DFT results

When Cr4GaAl (P4/mmm) is calculated with r²SCAN, the ε′(633 nm) is 12 and the imaginary part of the dielectric function at 633 nm is 20.

When orthorhombic Ac3AgHg2 (Cmmm) is calculated with r²SCAN, the ε′(633 nm) is -7.6 and the imaginary part of the dielectric function at 633 nm is 22.

We ran r²SCAN on Ru2Rh3Pt4 (C2/m) and found that its ε′(633 nm) is -30 and its imaginary part of the dielectric function at 633 nm is 34.

When tetragonal VNiGa (I4mm) is calculated with r²SCAN, the ε′(633 nm) is 6.8 and the imaginary part of the dielectric function at 633 nm is 24.